| Formula | Space group | Case | Functional | ΔE_ads(CO) at the HSE06-D4 level [eV] |
|---|---|---|---|---|
| Ruddlesden-Popper strontium orthotitanate | #139 | (001) slab, slab: large | the study of adsorption in HSE06+D4 (starting from r²SCAN's structures) | -0.97 |